At the r2SCAN meta-GGA level, AcHO$_{2}$ in P2$_{1}$ shows a volume of the unit cell (Z = 2) of 117.5 Å³. According to r2SCAN+rVV10, C$_{20}$H$_{10}$BF$_{2}$N$_{3}$S$_{4}$ in P-1 has a volume of the unit cell of 929.6 Å³ and a number of formula units Z of 2. At the DFT (PBEsol) level, calcite-type CoCO$_{3}$ shows a volume of the unit cell (hexagonal axes, 30 atoms) of 270.0 Å³ and a volume per atom of 9.000 Å³. At the DFT-LDA level, huntite-type GdFe$_{3}$B$_{4}$O$_{12}$ shows a volume of the unit cell (hexagonal axes) of 576.0 Å³, a number of atoms in the cell of 60 and a volume per atom of 9.600 Å³. According to r2SCAN+rVV10, C$_{13}$H$_{6}$Br$_{2}$ClN$_{2}$O$_{3}$Re in P-1 has a volume of the unit cell of 776.2 Å³ and a number of formula units Z of 2. According to r2SCAN meta-GGA, ZrOS in P213 has a volume of the unit cell (Z = 4) of 187.4 Å³. According to r2SCAN meta-GGA, BaSm2O4 in Pnma has a volume of the unit cell of 463.7 Å³, a number of formula units Z of 4 and a volume per atom of 16.56 Å³. According to r2SCAN meta-GGA, NiMnTi2N4 in P4/mmm, no. 123 has a volume of the unit cell of 73.68 Å³, a number of atoms in the cell of 8 and a volume per atom of 9.210 Å³. At the DFT (PBEsol) level, GeSc$_{2}$SeTe$_{3}$ in Imm2 shows a volume of the unit cell (Z = 2) of 371.8 Å³. At the AM05 level, YLuAl2O6 in I-42m, no. 121 shows a volume of the unit cell (Z = 2) of 196.7 Å³ and a volume per atom of 9.834 Å³. According to SevenNet-l3i5 (machine-learned potential), Mo$_{4}$WCr$_{7}$V$_{2}$Ta$_{2}$ in I-42m has a volume of the unit cell (Z = 2) of 450.3 Å³. According to AM05, L12 ScAl3 in Pm-3m has a volume of the unit cell of 67.40 Å³ and a number of formula units Z of 1. At the DFT-LDA level, Sc$_{2}$S$_{2}$Se in R-3m shows a volume of the unit cell (hexagonal axes, Z = 3) of 314.6 Å³ and a volume per atom of 20.98 Å³. At the r2SCAN meta-GGA level, the Zr-Au-Ga compound Zr$_{2}$Au$_{4}$Ga$_{3}$ in C2/m shows a volume of the unit cell (Z = 2) of 328.7 Å³. According to MACE-MPA-0 (machine-learned potential), the Fe-Co compound Fe$_{4}$Co in R-3m has a volume of the unit cell (hexagonal axes, 15 atoms) of 176.8 Å³ and a volume per atom of 11.79 Å³. According to HSE06 hybrid DFT, Ga$_{2}$ZnSeTe$_{3}$ in P1 has a volume of the unit cell (7 atoms) of 204.7 Å³ and a volume per atom of 29.24 Å³. According to r2SCAN meta-GGA, the Mn-Pd compound MnPd$_{5}$ in P6/mmm has a volume of the unit cell (6 atoms) of 101.6 Å³ and a volume per atom of 16.93 Å³. At the r2SCAN meta-GGA level, the V-W-Mo compound VW$_{3}$Mo$_{4}$ in Pmmm shows a volume of the unit cell (Z = 1) of 123.6 Å³. At the r2SCAN meta-GGA level, the Sc-Ir-Au compound Sc$_{3}$Ir$_{2}$Au$_{2}$ in I4/mmm shows a volume of the unit cell (Z = 2) of 242.8 Å³. At the DFT (PBE) level, cobalt manganese oxide (Co$_{3}$MnO$_{6}$) in R3 shows a volume of the unit cell (hexagonal axes) of 267.9 Å³, a number of formula units Z of 3 and a volume per atom of 8.930 Å³. At the DFT (PBEsol) level, GeSi$_{2}$ in Imma shows a volume of the unit cell (Z = 4) of 250.1 Å³. At the r2SCAN meta-GGA level, the Fe-Pd-Cu-Ag compound Fe$_{2}$Pd$_{6}$CuAg in Cm shows a volume of the unit cell of 288.3 Å³ and a number of formula units Z of 2. At the PBEsol+D3(BJ) level, cadmium zinc selenide (Cd$_{4}$ZnSe$_{5}$) in I-4m2 shows a volume of the unit cell (20 atoms) of 534.6 Å³ and a volume per atom of 26.73 Å³. At the r2SCAN meta-GGA level, BiGa$_{2}$AlB$_{4}$O$_{12}$ in C2 shows a volume of the unit cell (40 atoms) of 382.8 Å³ and a volume per atom of 9.570 Å³.